Task: estimate the r2SCAN meta-GGA result for ScHfPdPt in F-43m.
Answer: DOS at E_F with SOC 0.73 per eV per atom

Task: estimate the r2SCAN meta-GGA result for WSc₂BiO₈ in #65.
Answer: reflectance (λ = 450 nm) 18 %, reflectance (λ = 550 nm) 20 %, reflectance (λ = 633 nm) 16 % and reflectance (λ = 650 nm) 15 %

Q: What does r2SCAN+rVV10 give for C₁₆H₁₂BrClO₂S in #2?
A: The C–H nearest-neighbor distance is 1.08 Å, the shortest C–C bond length is 1.37 Å, the C–O nearest-neighbor distance is 1.37 Å, the O–S nearest-neighbor distance is 1.50 Å, the C–Cl nearest-neighbor distance is 1.74 Å and the C–Br nearest-neighbor distance is 1.90 Å.

Task: estimate the r2SCAN meta-GGA result for RuBiO₄ in #15 (at T = 300 K).
Answer: phonon frequency below which 50% of the heat is carried 54 1/cm and phonon frequency below which 90% of the heat is carried 251 1/cm

Task: estimate the r2SCAN meta-GGA result for Ir₂TiCa in #123.
Answer: C_abs/V of a small sphere in water (400–700 nm) 12 μm²/μm³ and C_abs/V of a small sphere in water (700–1350 nm) 6.0 μm²/μm³

Q: What does r2SCAN+rVV10 give for Bi₄Sc₂Sr₃ in #12 (remark: without LO-TO splitting)?
A: The highest phonon wavenumber at q = 0 (without LO–TO splitting) is 252 1/cm.

Task: estimate the r2SCAN+U+rVV10 result for a neutral O vacancy in C3H9F6N3O2V2 in P2221 (O-rich).
Answer: ΔM_net 2 μ_B

Q: What does r2SCAN meta-GGA give for GaPd₆Se₂ in #107?
A: The plasma energy ħω_p is 2.80 eV, the root-mean-square Fermi velocity is 3.45 ×10⁵ m/s, the resistivity–mean free path product (ρλ) is 22.8 ×10⁻¹⁶ Ω m², the smallest intraband plasma frequency is 1.87 eV, the maximum plasma energy ħω_p is 3.16 eV and the resistivity–mean free path product along the best axis is 17.7 ×10⁻¹⁶ Ω m².

Task: estimate the r2SCAN meta-GGA result for SnMn₃YB in #191 (elements: metals).
Answer: lowest energy change on exchanging the positions of two dissimilar atoms 1.78 eV

Q: What does r2SCAN+rVV10 give for amorphous Ge30Sb16Te48Se6 (remark: a learned potential made the glass; its conductivities tend to be high)?
A: The 300 K min. thermal conductivity (Cahill-Pohl) is 0.28 W m-1 K-1, the glass-limit thermal conductivity from Cahill's formula for T ≫ Θ_D is 0.28 W m-1 K-1, the longitudinal sound velocity is 2.44 km/s and the transverse acoustic velocity is 1.33 km/s.

Task: estimate the r2SCAN+SOC result for the Zn₃Cu₂AuHf₃(10-10) surface in #189 (12.0 Å slab) (remark: doubtful: it includes the strain energy of another functional's geometry).
Answer: surface formation energy 2.35 J m-2

Q: What does r2SCAN with HSE06 band edges give for S on O's site in Ca2(C2O4)Cl2·2H2O in C2/m (site 8j at 0.11 0.32 0.99, in equilibrium with the phases into which the crystal would decompose) (remark: further charges may be stable)?
A: The E_form (E_F at midgap) is 1.98 eV.

Q: What does r2SCAN meta-GGA give for kyanite (Al₂SiO₅) in #2?
A: The vibrational free energy at 50 K is 98 meV atom⁻¹, the vibrational free energy at 100 K is 98 meV atom⁻¹, the vibrational free energy at 200 K is 95 meV atom⁻¹, the vibrational free energy at 298 K is 87 meV atom⁻¹, the vibrational free energy at 600 K is 33 meV atom⁻¹ and the vibrational free energy at 1000 K is -90 meV atom⁻¹.

Task: estimate the r2SCAN+rVV10 result for Bi₂GeTe₄ in #166.
Answer: average Bi Bader charge 0.75 e, average Ge Bader charge 0.48 e and average Te Bader charge -0.49 e

Task: estimate the HSE06 hybrid DFT result for SrCoRuO6 in P312.
Answer: electronic contribution to the dielectric constant 7.53, refraction index 2.74, Δn 1.085, sub-gap reflectivity R 0.217 and electronic dipole polarizability 18.9 Å³ per formula unit

Q: What does HSE06 hybrid DFT give for Ni₃Pd₂PtMnFe in #6 (remark: doubtful: the cell isn't fully relaxed)?
A: The computed E_g is 0.00 eV.

Q: What does r2SCAN meta-GGA give for Ba6Au2As in Pnnm?
A: The As 4p orbital occupancy per atom is 5.1 and the barycentre of the filled part of the As 4p band referenced to the Fermi energy is -1.96 eV.

Q: What does r2SCAN with HSE06 band edges give for a Se-on-O antisite defect in Bi₂Sr₂O₂Se₃ in #12 (remark: further charges may be stable)?
A: The (+/0) donor level above the valence band is 0.05 eV, the (+/0) donor level below the conduction band is 1.64 eV and the (0/2-) transition level above the valence band is 1.49 eV.

Task: estimate the r2SCAN meta-GGA result for InTiS2 in C2/m.
Answer: C_abs/V of a small sphere in water (400–700 nm) 21 μm²/μm³ and C_abs/V of a small sphere in water (700–1350 nm) 6.9 μm²/μm³

Task: estimate the r2SCAN+rVV10 result for InCuGeSe₄ in #82.
Answer: vibrational free energy at 50 K 27 meV atom⁻¹, vibrational free energy at 100 K 21 meV atom⁻¹, vibrational free energy at 200 K -2 meV atom⁻¹, vibrational free energy at 298 K -36 meV atom⁻¹, vibrational free energy at 600 K -184 meV atom⁻¹ and vibrational free energy at 1000 K -440 meV atom⁻¹

Task: estimate the r2SCAN+SOC result for GaCdCuS₃ in #8 (remark: The undoped crystal's own electrons and holes change the coefficient by 10 μV/K or more up to 10¹⁸ per cm³ at 600 K and up to 10¹⁹ at 900 K, and the second set's often at heavier doping and lower temperature too. Those values, of which some even have their sign reversed, hang on the gap, and on giving electrons and holes the same relaxation time. r2SCAN usually makes a gap too narrow. HSE06 gives these bands a gap of 1.42 eV).
Answer: thermoelectric power of the undoped crystal at 600 K -296 μV/K and thermoelectric power of the undoped crystal at 900 K -206 μV/K

Q: What does HSE06 hybrid DFT give for the Mg self-interstitial in cubic dimagnesium silicide (remark: further charges may be stable)?
A: The (2+/+) double donor level above the valence band is 0.52 eV, the (2+/+) double donor level below the conduction band is 0.04 eV, the (+/0) donor level above the valence band is 0.56 eV and the (+/0) donor level below the conduction band is 0.00 eV.

Task: estimate the r2SCAN meta-GGA result for SnSrBa in #62.
Answer: Fröhlich polaron constant α of conduction electrons 0.480, polaron binding energy for electrons 6.4 meV, polaron mass for electrons 0.18 m_0, Fröhlich α (holes) 0.581, hole polaron stabilization energy 7.8 meV and m_pol (holes) 0.23 m_0

Q: What does r2SCAN meta-GGA give for BaSi₇N₁₀ in #7 (remark: signs depend on the cell's orientation)?
A: The piezo constant e11 is -0.11 C/m2, the piezo constant e12 is 0.21 C/m2, the piezo constant e13 is -0.04 C/m2, the piezo constant e15 is -0.15 C/m2, the piezo constant e24 is 0.07 C/m2 and the piezo constant e26 is -0.06 C/m2.

Q: What does HSE06 hybrid DFT give for Mg2TiGeO6 in R3?
A: The computed E_g is 5.03 eV.

Q: What does r2SCAN meta-GGA give for Mg3(PO4)2 in P-1?
A: The energy separation ΔE to the next valence band is 0.00 eV.

Q: What does r2SCAN meta-GGA give for TcV₃In₁₂O₂₈ in #44?
A: The volumetric mass density is 6.48 g/cm³, the signed distance to the hull of all other phases (positive above) is 69 meV atom⁻¹ and the cohesive energy is 4.86 eV per atom.

Task: estimate the r2SCAN meta-GGA result for YGa2 in P6/mmm (remark: metallic, and in good metals electrons carry most of the heat).
Answer: Wiedemann–Franz estimate of κ_e at room temperature 26 W m-1 K-1, ratio of bulk to shear moduli (K/G) 1.30, longitudinal acoustic velocity 5.24 km/s, transverse acoustic velocity 3.23 km/s, mean acoustic wave velocity 3.57 km/s, characteristic Debye temperature Θ 386 K and glass limit of κ_lat 0.86 W m-1 K-1

Q: What does EDIP (force field) give for hexagonal diamond elemental silicon in #194 (-1.5% equibiaxial strain in (0001))?
A: The lowest Γ-point phonon frequency excluding acoustic modes (imaginary reported as negative) is 188.7 1/cm.

Q: What does r2SCAN+U shifted to the HSE06 gap give for Am₃Mn₂Sb₃O₁₄ in #166?
A: The computed absorption onset relative to the band gap is 0.03 eV, the direct absorption onset at α = 10 μm⁻¹ is 2.73 eV, the direct optical absorption coefficient α at λ = 589 nm is 0.00 per μm and the η_max of an ideal 0.5 μm thick solar cell (direct transitions only) is 17.4 %.

Q: What does HSE06+D3(BJ) give for a neutral F vacancy defect (site 3 of 6) in AuSb₂F₁₂ in #2 (calculated in a cell of 30 atoms) (remark: doubtful: a missing or small moment may come from starting with too little spin, or none)?
A: The average DOS within approximately ±0.4 eV of the Fermi level is 0.182 states/eV per atom.

Task: estimate the r2SCAN meta-GGA result for Ru₄Si₃ in #62.
Answer: enthalpy of formation -0.56 eV per atom